First-principles data

| Crystal | Symmetry | Functional | Result |
|---|---|---|---|
| TiRuFeAl | F-43m, no. 216 | MACE-MPA-0 (machine-learned potential) | cell volume 214.5 Å³; number of atoms in the cell 16; volume per atom 13.41 Å³ |
| α-CoV2O6 | C2/m | r²SCAN+U | cell volume V 201.1 Å³; number of atoms in the cell 18 |
| Ba2YInSe5 | Cmc21, no. 36 | hybrid DFT (HSE06) | unit cell volume (Z = 4) 1089 Å³ |
| CsZn3I7 | P3m1, no. 156 | r²SCAN+rVV10 | unit cell volume 424.8 Å³; number of formula units Z 1 |
| Mg3O2Se | Cc, no. 9 | DFT (PBEsol) | unit cell volume (24 atoms) 367.0 Å³ |
| rock salt scandium nitride | - | DFT (PBEsol) | cell volume (Z = 4) 89.06 Å³ |
| TiMo3Si2C6 | P3m1, no. 156 | DFT (PBEsol) | unit-cell volume 141.8 Å³; number of atoms in the cell 12; volume per atom 11.82 Å³ |
| rutile niobium dioxide | P42/mnm, no. 136 | SevenNet-l3i5 (machine-learned potential) | cell volume V 73.41 Å³; number of formula units Z 2 |
| Rb2WCl6 | Fm-3m, no. 225 | PET-MAD-S 1.6 (machine-learned potential) | cell volume (Z = 4) 972.9 Å³ |
| Ta2C3 | Pnma, no. 62 | PET-OMAD-S (machine-learned potential) | unit cell volume (Z = 4) 212.8 Å³ |
| Co2HfSi2 | Fmmm, no. 69 | r²SCAN+rVV10 | cell volume V (20 atoms) 259.6 Å³ |
| Y2AsPO8 | I-4m2, no. 119 | DFT (r2SCAN) | conventional cell volume (Z = 2) 301.6 Å³ |
| Co3Cu | Immm, no. 71 | MACE-MPA-0 (machine-learned potential) | cell volume V (8 atoms) 89.58 Å³; volume per atom 11.20 Å³ |
| MoNi5Si6 | P4mm, no. 99 | hybrid DFT (HSE06) | conventional cell volume 142.0 Å³; number of atoms in the cell 12 |
| In6AlGa3P2As8 | C2, no. 5 | DFT (r2SCAN) | conventional cell volume 1022 Å³; number of formula units Z 2 |
| TbNi2In | Fm-3m, no. 225 | DFT (r2SCAN) | volume of the unit cell (Z = 4) 269.8 Å³ |
| Li3PdH4 | Pm-3m, no. 221 | DFT (r2SCAN) | unit-cell volume (Z = 1) 60.96 Å³; volume per atom 7.620 Å³ |
| HfZrIn | P4/nmm, no. 129 | BEEF-vdW | unit cell volume 141.1 Å³; number of formula units Z 2 |
| GeSi2 | Imm2, no. 44 | DFT (r2SCAN) | cell volume (Z = 4) 250.7 Å³; volume per atom 20.89 Å³ |
| LiTa6O15 | Pmc21, no. 26 | hybrid DFT (HSE06) | unit cell volume (Z = 2) 583.0 Å³ |
| lithium perchlorate | Pnma, no. 62 | rev-vdW-DF2 | cell volume 285.8 Å³; number of atoms in the cell 24 |
| LiPbGaF6 | P-31c, no. 163 | DFT (r2SCAN) | unit cell volume 243.2 Å³; number of atoms in the cell 18; volume per atom 13.51 Å³ |
| Cd4N | Pm-3m, no. 221 | r²SCAN+rVV10 | unit cell volume 96.61 Å³; number of formula units Z 1; volume per atom 19.32 Å³ |
| Ba2FeS3 | Pnma, no. 62 | r²SCAN+rVV10 | cell volume (Z = 4) 630.2 Å³; volume per atom 26.26 Å³ |